Simulation summary

[r²SCAN+rVV10] trigonal Br4 I3 Nb3 Se1 in P3m1, at 300 K: cubic forces at classical thermal displacements percent of harmonic = 15, four phonon percent of heat carrying phonons scattering = 4, tunnelling percent of conductivity = 2
[r²SCAN] alpha-NbO₂ in I4₁/a, at 600 K: cubic forces at classical thermal displacements percent of harmonic = 23, four phonon percent of heat carrying phonons scattering = 8, tunnelling percent of conductivity = 35
[r²SCAN+U] ZrVO4 in P2/c, at 300 K: cubic forces at classical thermal displacements percent of harmonic = 13, four phonon percent of heat carrying phonons scattering = 4, tunnelling percent of conductivity = 6
[r²SCAN+U] tetragonal Bi2 Ni1 O6 in P4₂/mnm, at 300 K: cubic forces at classical thermal displacements percent of harmonic = 15, four phonon percent of heat carrying phonons scattering = 7, tunnelling percent of conductivity = 3
[r²SCAN] monoclinic Nb1 O6 Sr2 Y1 in P2₁/c, at 600 K: cubic forces at classical thermal displacements percent of harmonic = 21, four phonon percent of heat carrying phonons scattering = 19, tunnelling percent of conductivity = 41
[r²SCAN] Ga3AlO6 in P-1, at 300 K: cubic forces at classical thermal displacements percent of harmonic = 14, four phonon percent of heat carrying phonons scattering = 3, tunnelling percent of conductivity = 3
[r²SCAN] tetragonal Nb5 Si3 in I4/mcm, at 300 K: cubic forces at classical thermal displacements percent of harmonic = 11, four phonon percent of heat carrying phonons scattering = 2, tunnelling percent of conductivity = 1
[r²SCAN] tetragonal inverse spinel Mg₂SnO₄, at 300 K: cubic forces at classical thermal displacements percent of harmonic = 15, four phonon percent of heat carrying phonons scattering = 2, tunnelling percent of conductivity = 3
[r²SCAN+rVV10] NiGa2Te4 in P1, at 300 K: cubic forces at classical thermal displacements percent of harmonic = 21, four phonon percent of heat carrying phonons scattering = 10, tunnelling percent of conductivity = 2
[r²SCAN] trigonal Bi2 Ce1 Li3 in P3̄m1, at 600 K: cubic forces at classical thermal displacements percent of harmonic = 30, four phonon percent of heat carrying phonons scattering = 34, tunnelling percent of conductivity = 6
[r²SCAN+rVV10] SnB2O3F2 in P31m, at 300 K: cubic forces at classical thermal displacements percent of harmonic = 12, four phonon percent of heat carrying phonons scattering = 6, tunnelling percent of conductivity = 2
[r²SCAN] monoclinic Cd2 Na4 O10 Si3 in C2/c, at 300 K: cubic forces at classical thermal displacements percent of harmonic = 16, four phonon percent of heat carrying phonons scattering = 14, tunnelling percent of conductivity = 25